{"formula": "Sr₀.₅Pb₀.₅TiO₃/KNbO₃ interface (substrate: KNbO₃(001))", "xc": "a dielectric-dependent hybrid+SOC", "ΔEv (Sr₀.₅Pb₀.₅TiO₃ relative to KNbO₃) [eV]": 0.820, "calculated bandgap of Sr₀.₅Pb₀.₅TiO₃ [eV]": 2.622, "calculated bandgap of KNbO₃ [eV]": 2.889}
{"formula": "β-Al₀.₂₅Ga₁.₇₅O₃/β-Al₀.₂₅In₀.₂₅Ga₁.₅O₃ interface (substrate: β-Ga₂O₃(001))", "xc": "a dielectric-dependent hybrid+SOC", "remark": "this method failed a lab check: barrier for holes", "ΔEv (β-Al₀.₂₅Ga₁.₇₅O₃ relative to β-Al₀.₂₅In₀.₂₅Ga₁.₅O₃) [eV]": 0.000}
{"formula": "β-Al₀.₂₅In₀.₅Ga₁.₂₅O₃/β-Al₀.₇₅In₀.₂₅GaO₃ interface (substrate: β-Al₀.₂₅In₀.₂₅Ga₁.₅O₃(010))", "xc": "a dielectric-dependent hybrid+SOC", "remark": "this method failed a lab check: barrier for holes", "ΔEv (β-Al₀.₂₅In₀.₅Ga₁.₂₅O₃ relative to β-Al₀.₇₅In₀.₂₅GaO₃) [eV]": 0.125}
{"formula": "Sr₀.₅Ca₀.₅Hf₀.₅Sn₀.₅O₃/LaGa₀.₂₅Sc₀.₇₅O₃ interface (substrate: LaGa₀.₂₅Sc₀.₇₅O₃(001))", "xc": "a dielectric-dependent hybrid+SOC", "ΔEv (Sr₀.₅Ca₀.₅Hf₀.₅Sn₀.₅O₃ relative to LaGa₀.₂₅Sc₀.₇₅O₃) [eV]": -0.695, "calculated bandgap of Sr₀.₅Ca₀.₅Hf₀.₅Sn₀.₅O₃ [eV]": 6.803, "calculated bandgap of LaGa₀.₂₅Sc₀.₇₅O₃ [eV]": 6.390}
{"formula": "In₀.₀₆₂₅Al₀.₄₃₇₅Ga₀.₅N/In₀.₁₂₅Ga₀.₈₇₅N interface (substrate: GaN(0001))", "xc": "HSE06+SOC", "remark": "this method failed a lab check: barrier for holes", "ΔEv (In₀.₀₆₂₅Al₀.₄₃₇₅Ga₀.₅N relative to In₀.₁₂₅Ga₀.₈₇₅N) [eV]": -0.415}